Calculated properties

| Formula | Symmetry | System | Theory | Remark | Result |
|---|---|---|---|---|---|
| CdZn3S3Te | Cm | under uniaxial strain of +3% in the [100] direction | PET-OMAD-S (machine-learned potential) | - | mean atomic volume 22.8 A^3/atom |
| zinc-blende Si0.5Ge0.5 | - | As on the Si site paired with a Si vacancy (As_Si–V_Si), chemically ordered alloy | DFT-HSE06 | As_Si–v_Si(-2) can rearrange into a lower defect; As_Si–v_Si(-3) can rearrange into a lower defect | (2-/3-) triple acceptor level above the valence band 1.00 eV; (2-/3-) triple acceptor level below the conduction band 0.10 eV |
| RbNa(BH4)2 | P3m1 | - | DFT-HSE06 | - | calculated electronic band gap 7.47 eV |
| LiSrSeI | R-3m | - | r2SCAN+rVV10 | - | distance to the convex hull 51 meV/atom; atomisation energy per atom 3.76 eV/atom; ρ 4.06 g/cm^3; formation energy with SOC -1.818 eV/atom |
| ordered BeTe0.6Se0.4 | I-4m2 | - | DFT-r2SCAN | - | BTE-calculated LTC along the a axis at 300 K using r2SCAN 41.85 W/m-K; BTE-calculated b-direction phonon thermal conductivity κph at 300 K in r2SCAN 41.85 W/m-K; c-axis κ_lat at 300 K from first-principles Boltzmann transport (r²SCAN) 22.37 W/m-K; phonon mean free path at 50% cumulative lattice thermal conductivity at 300 K (BTE, r2SCAN) 116.9 nm; isotopically pure average lattice thermal conductivity at 300 K (r2SCAN, BTE) 48.12 W/m-K; τ_4ph⁻¹/τ_tot⁻¹ for heat-carrying modes (r2SCAN-BTE, T = 300 K) 6.2 % |
| LaHg2 | P6/mmm | - | DFT-r2SCAN | - | stiffness matrix element C11 125 GPa; stiffness matrix element C12 48.8 GPa; stiffness matrix element C13 43.3 GPa; stiffness matrix element C33 53.1 GPa; stiffness matrix element C44 20.6 GPa |
| TiPd8Cu2 | C2/m | - | DFT-r2SCAN | metallic, and in good metals electrons carry most of the heat | K/G 3.11; longitudinal wave velocity 4.90 km/s; vt 2.32 km/s; average speed of sound 2.61 km/s; Debye temperature θD 321 K; glass limit of κ_lat 0.90 W/m-K |
| magnesium molybdate | Cmcm | p-type transport | HSE06 + SOC | - | absolute Seebeck coefficient S(T = 300 K) at doping level N = 1e+18 cm⁻³ 559 uV/K; absolute Seebeck coefficient S(T = 300 K) at doping level N = 1e+19 cm⁻³ 362 uV/K; absolute Seebeck coefficient S(T = 300 K) at doping level N = 1e+20 cm⁻³ 179 uV/K; absolute Seebeck coefficient S(T = 300 K) at doping level N = 1e+21 cm⁻³ 64 uV/K |
| Y6Bi3Sb2Te | C2/m | - | r2SCAN+rVV10 | - | product of resistivity and electron mean free path along the least favourable axis 50.7 ×10⁻¹⁶ Ω m² |
| MgRh2Ge2 | I4/mmm | - | DFT-r2SCAN | - | closest Rh–Ge contact distance 2.42 Å; closest Mg–Ge contact distance 3.15 Å |
| Sc4PdAu2Zn | R-3m | - | DFT-r2SCAN | - | mean atoms-in-molecules (AIM) charge on Sc 1.60 e; mean atoms-in-molecules (AIM) charge on Pd -1.61 e; mean atoms-in-molecules (AIM) charge on Au -1.96 e; mean atoms-in-molecules (AIM) charge on Zn -0.87 e |
| alpha′H-Ca2SiO4 | Pnma | - | DFT-r2SCAN | has imaginary modes | frequency of the most unstable phonon mode -53 cm^-1; upper limit of the phonon spectrum 1017 cm^-1; highest LO phonon frequency at Γ 1017 cm^-1 |
| DyTaN2Se | P3m1 | - | DFT-r2SCAN | - | mean atomic volume 15.6 A^3/atom |
| LaBiSnO6 | P-31c | temp. 300 K | DFT-r2SCAN | - | phononic part of the thermal conductivity 6.2 W/m-K; monoisotopic lattice thermal conductivity 6.2 W/m-K; κ_lat (grain size 100 nm) 4.2 W/m-K; phonon thermal diffusivity 2.8 mm²/s; isochoric volumetric heat capacity 2.19 MJ/(m³ K); heat-capacity-weighted anharmonic linewidth-to-frequency ratio in percent 1.3 |
| Rb3Pr2PmO6 | C2/m | - | DFT-HSE06 | 4f levels left out | calculated electronic band gap 4.82 eV |
| Ca4Ta2O9 | P-3c1 | p-type transport | HSE06 + SOC | The holes are so heavy that they may hop rather than move in bands, which the calculation assumes | absolute Seebeck coefficient S(T = 600 K) at doping level N = 1e+18 cm⁻³ 844 uV/K; absolute Seebeck coefficient S(T = 600 K) at doping level N = 1e+19 cm⁻³ 646 uV/K; absolute Seebeck coefficient S(T = 600 K) at doping level N = 1e+20 cm⁻³ 447 uV/K; absolute Seebeck coefficient S(T = 600 K) at doping level N = 1e+21 cm⁻³ 246 uV/K |
| AgBe2AlTe4 | I-42m | - | DFT-HSE06 | - | calculated smallest valence-to-conduction band separation at the same k-point 2.70 eV; calculated Eg^SOC 2.16 eV; ρ 5.22 g/cm^3; decomposition energy ΔEd (compound minus competing phases) 49 meV/atom |
| Pd8Sn2Bi | C2/m | - | DFT-r2SCAN | - | D(E) averaged from about 0.4 eV below to about 0.4 eV above EF 0.425 states/eV per atom |
| a-Si0.4N0.4O0.2 | - | Hf on the Si site (Hf_Si) | DFT-HSE06 | this method failed its lab check in oxides; a learned potential made the glass; the carrier often lies away from the defect | σ of ε(+1/0) − E_VBM over sites 0.31 eV |
| TiNb3S6 | P6322 | - | DFT-r2SCAN | - | Ti 3d PDOS at EF (states/eV/Ti atom) 0.22; Nb 4d PDOS at EF (states/eV/Nb atom) 0.022; S 3p PDOS at EF (states/eV/S atom) 0.004 |
| Ti6Ir7Al16 | Fm-3m | Zn substituting for Al (13-fold site), 1 in 16 | HSE12 | doubtful | D(E) averaged from about 0.4 eV below to about 0.4 eV above EF 0.422 states/eV per atom |
| AlInP2 (100) [P-4m2] [zincblende (110)] with a ScAl3N4 (010) [Cm] [wurtzite (11-20)] overlayer | - | - | r2SCAN+rVV10 | - | work per unit area to separate the interface into two free surfaces 1.37 J m⁻²; minimum interfacial distance 1.78 Å; interfacial dipole energy -1.73 eV |
| PrRu4Sb12 | Im-3 | (110) surface, ending in 2 Sb over Sb and, on the other side, ending in Ru2Sb2 over 2 Sb | DFT-r2SCAN | - | averaged surface energy E_surf 1.09 J m⁻²; tensile surface stress averaged over both faces and all in-plane directions 0.5 N/m |
| LiTaI6 | R-3 | temperature: 900, bands: hse06, carriers: holes, doping: 19 | perturbation theory (r2SCAN) | - | AMSET input high-frequency relative permittivity 7.5 |
| La3Ag6In5 | Immm | - | DFT-r2SCAN | - | CIE L* 80; CIELAB a* (+ red, − green) -2; colour coordinate b* 5; C* (CIELAB color) 5 |
| Ni2MnGa | I4/mmm | - | DFT-PBEsol | - | modulus of rigidity (G) 74 GPa; E 197 GPa |
| Sr2YPt4In3 | P-4m2 | - | DFT-r2SCAN | - | electric field gradient Vzz at Sr 1.39 ×10²¹ V/m²; asymmetry parameter of the electric field gradient at Sr 0.07; Sr quadrupolar coupling constant CQ (absolute value) 10.3 MHz; Sr NQR frequency ν_NQR (highest line) 1.71 MHz; electric field gradient Vzz at Y 6.50 ×10²¹ V/m²; asymmetry parameter of the electric field gradient at Y 0.00 |
| ZrPdSb | F-43m | - | DFT-r2SCAN | - | surface energy of the most stable facet and termination 0.60 J m⁻²; WF of the most easily formed facet in its most stable termination 5.21 eV |
| In2SiS5 | P63/mmc | - | r2SCAN+rVV10 | - | E_f -0.51 eV/atom |
| HfMnGe | P-62m | - | DFT-r2SCAN | - | ρ 10.23 g/cm^3; decomposition energy ΔEd (compound minus competing phases) -129 meV/atom; atomisation energy per atom 5.12 eV/atom; density of states at the Fermi energy 0.39 per eV per atom |
| NaScPuCl6 | P-31c | - | r2SCAN+rVV10 shifted to the HSE06 gap | - | calculated absorption onset relative to the band gap 0.06 eV; threshold energy for direct absorption of 10 per micrometer 1.08 eV; coefficient of direct absorption for 589 nm light 2.8 per μm; ideal solar cell efficiency for a 0.5 μm thick absorber with direct absorption only 26.9 % |
| Ca4PtBiO | I4mm | - | DFT-r2SCAN | - | cell parameter a 4.629 Å; c 16.05 Å |